Calculated properties

Li2In5 in P4/mbm by r2SCAN -> avg. Bader vol. (Li) 3.9 Å3, avg. Bader vol. (In) 30.4 Å3